monoclinic Mg₆Se₅S (C2/m, no. 12), substitutional vanadium impurity at the Mg site, most favourable growth environment for this defect, position 4i, (x, y, z) = (0.26, 0, 0.75); r2SCAN with HSE06 band edges; formation energy (charge +3, Fermi level at VBM): -0.55 eV; formation energy (charge +2, Fermi level at VBM): -0.80 eV; formation energy (charge +1, Fermi level at VBM): -0.65 eV; formation energy (charge 0, Fermi level at VBM): 0.36 eV; formation energy (charge -1, Fermi level at VBM): 3.76 eV
monoclinic UKRb₂Br₆ (C2/m, no. 12); r2SCAN+U; energy separation to the next valence band of the same spin: 0.06 eV; ΔE to VB top of opposite spin: 2.62 eV